Simulation summary

Task: estimate the r²SCAN result for Mn2AgAu8 (space group C2/m).
Answer: volume per atom 17.1 Å³ per atom

Q: What does r2SCAN shifted to the HSE06 gap give for Mg3SeS2 (space group Cc)?
A: The threshold energy for direct absorption of 1 per micrometer is 4.15 eV, the calculated onset–gap separation (E_onset − E_gap) is 0.07 eV, the threshold energy for direct absorption of 10 per micrometer is 5.07 eV, the direct contribution to the absorption coefficient at 589 nm is 0.00 per μm and the ideal PCE at 0.5 μm absorber thickness (direct transitions only) is 0.0 %.

Task: estimate the r²SCAN result for Pd8InBi2 (space group Immm).
Answer: Pd 4d projected DOS at the Fermi level (states/eV per Pd atom) 0.23, In 5s projected DOS at the Fermi level (states/eV per In atom) 0.074, In 5p projected DOS at the Fermi level (states/eV per In atom) 0.28, Bi 6s projected DOS at the Fermi level (states/eV per Bi atom) 0.066 and Bi 6p projected DOS at the Fermi level (states/eV per Bi atom) 0.41

Q: What does rev-vdW-DF2+U give for CuInSnTeSe3 (space group P1)?
A: The calculated bandgap energy is 0.48 eV.

Task: estimate the r²SCAN result for Ti (space group Ibam).
Answer: density of states at the Fermi energy 1.00 per eV per atom

Task: estimate the r2SCAN+rVV10 result for Si64H18C9O9 glass (1.943 g/cm3) (remark: a learned potential made the glass).
Answer: elastic modulus (E) 72.964 GPa, ⟨CN⟩ 3.707, bond length (mean) 2.224 angstrom, energy of formation -0.153 eV atom⁻¹ and pressure (p) -1.859 GPa

Q: What does HSE give for HfZrCN (space group Pmm2)?
A: The lowest optical-branch frequency at the BZ center (negative for an imaginary mode) is 135.0 1/cm.

Task: estimate the r2SCAN+rVV10 result for NaInGeTe4 (space group I-4).
Answer: principal component of the electric field gradient at the tellurium site -48.6 ×10²¹ V/m² and ηQ(Te) 0.82

Q: What does GGA-PBEsol give for NaLiPb2S3 (space group Cm)?
A: The B0 is 23 GPa.

Q: What does HSE give for C16H20O (space group P-1)?
A: The calculated bandgap energy is 5.26 eV.

Q: What does r²SCAN give for Ba6Zn7F26 (space group C2/m)?
A: The mass density is 5.36 g cm⁻³.

Task: estimate the r2SCAN+rVV10 result for Sr2GaSnBi (space group Pmmn).
Answer: modulus of the gallium nuclear quadrupole coupling e²Qq/h 43.7 MHz, highest NQR transition frequency for Ga 22.3 MHz, principal component of the electric field gradient at the tin site 9.04 ×10²¹ V/m², ηQ(Sn) 0.24, principal component of the electric field gradient at the bismuth site 54.9 ×10²¹ V/m² and ηQ(Bi) 0.43

Q: What does rVV10 give for Re3S3Se2Te (space group Cm)?
A: The density of electronic states g(E) within roughly 0.4 eV on either side of the Fermi level is 0.448 states/eV per atom, the VRH shear modulus G is 22.44 GPa, the Hill-averaged Young's modulus is 58.44 GPa, the highest Gamma-point phonon wavenumber of the calculated cell is 378.2 1/cm and the ν (Hill average) is 0.302.

Q: What does PET-OMAD-S (machine-learned potential) give for BaPtSe (space group P6_3/mmc)?
A: The volume per atom is 24.9 Å³ per atom.

Q: What does r2SCAN+rVV10 give for B1 MgO(100)/hexagonal Si3N4(10-10)?
A: The ideal work of separation is 2.19 J m⁻², the minimum distance across the interface d_min is 1.67 angstrom and the interface dipole potential is -3.88 eV.

Task: estimate the r2SCAN with HSE06 band edges result for N on O's site in Li3SbO4 (space group P2/c) (site 4g at 0.28 0.4 0.51).
Answer: FWHM at 300 K of the luminescence from electron capture by a centre of charge 0 0.74 eV